We ran r2SCAN meta-GGA on Li3Pm2YS6 [C2/m, monoclinic] (remark: 4f levels left out) and found that its energy above hull (E_hull) is 4 meV atom⁻¹ and its volumetric mass density is 3.83 g/cm^3. When Cs3In(SO4)3 [R3c, rhombohedral] is calculated with r2SCAN meta-GGA, the energy above hull (E_hull) is 0.0 meV atom⁻¹, the energy of cohesion is 4.37 eV per atom and the volumetric mass density is 3.84 g/cm^3. We ran r2SCAN+rVV10 on Cs2CuI2Cl4 [I4/mmm, tetragonal] and found that its energy above hull (E_hull) is 37 meV atom⁻¹, its energy of cohesion is 2.85 eV per atom, its volumetric mass density is 4.17 g/cm^3 and its SOC-corrected formation energy is -1.311 eV per atom. When C7H6AgN5 [P21/c, monoclinic] is calculated with r2SCAN+rVV10, the energy above hull (E_hull) is 246 meV atom⁻¹, the energy of cohesion is 4.94 eV per atom and the volumetric mass density is 2.39 g/cm^3. When C12H12AgK5N2O22S4 [P-1, triclinic] is calculated with r2SCAN+rVV10, the energy above hull (E_hull) is 274 meV atom⁻¹, the energy of cohesion is 4.60 eV per atom and the volumetric mass density is 2.41 g/cm^3. We ran r2SCAN meta-GGA on Rb2HfF6 [P42/mnm, tetragonal] and found that its energy above hull (E_hull) is 32 meV atom⁻¹, its energy of cohesion is 5.13 eV per atom, its volumetric mass density is 3.94 g/cm^3 and its SOC-corrected formation energy is -3.667 eV per atom. When Rb2PoTe3O12 [R-3m, rhombohedral] is calculated with r2SCAN meta-GGA, the energy above hull (E_hull) is 0.0 meV atom⁻¹, the energy of cohesion is 3.78 eV per atom, the volumetric mass density is 5.58 g/cm^3 and the SOC-corrected formation energy is -1.247 eV per atom. When NaCaScF6 [P42nm, tetragonal] is calculated with r2SCAN meta-GGA, the energy above hull (E_hull) is 25 meV atom⁻¹, the energy of cohesion is 5.35 eV per atom and the volumetric mass density is 2.84 g/cm^3. We ran r2SCAN+rVV10 on Al2SeS2 [C2/m] and found that its energy above hull (E_hull) is 50 meV atom⁻¹, its energy of cohesion is 4.39 eV per atom and its volumetric mass density is 3.08 g/cm^3. We ran r2SCAN meta-GGA on Rb4KReO6 [C2/m, monoclinic] and found that its energy above hull (E_hull) is 3 meV atom⁻¹, its energy of cohesion is 4.16 eV per atom, its volumetric mass density is 4.98 g/cm^3 and its SOC-corrected formation energy is -1.783 eV per atom. When C28H22Cl2CuN6O2S2 [P-1, triclinic] is calculated with r2SCAN+rVV10, the energy above hull (E_hull) is 239 meV atom⁻¹, the energy of cohesion is 5.09 eV per atom and the volumetric mass density is 1.70 g/cm^3. When Cs2AgScBr6 [Fm-3m] is calculated with r2SCAN+rVV10, the energy above hull (E_hull) is 0.0 meV atom⁻¹, the energy of cohesion is 3.54 eV per atom and the volumetric mass density is 4.59 g/cm^3. When Hg2CdF8 [P-1] is calculated with r2SCAN+rVV10, the energy above hull (E_hull) is 55 meV atom⁻¹, the energy of cohesion is 2.49 eV per atom, the volumetric mass density is 6.97 g/cm^3 and the SOC-corrected formation energy is -1.598 eV per atom. When LiBeH3 [P-1, triclinic] is calculated with r2SCAN meta-GGA, the energy above hull (E_hull) is 1 meV atom⁻¹, the energy of cohesion is 2.75 eV per atom and the volumetric mass density is 0.78 g/cm^3. When Cs3AuGe4 [Pmmn, orthorhombic] is calculated with r2SCAN meta-GGA, the energy above hull (E_hull) is 0.0 meV atom⁻¹, the energy of cohesion is 2.97 eV per atom, the volumetric mass density is 4.99 g/cm^3 and the SOC-corrected formation energy is -0.345 eV per atom. When RaAu2F8 [I-4, tetragonal] is calculated with r2SCAN meta-GGA, the energy above hull (E_hull) is 0.0 meV atom⁻¹, the energy of cohesion is 3.48 eV per atom, the volumetric mass density is 6.84 g/cm^3 and the SOC-corrected formation energy is -2.109 eV per atom.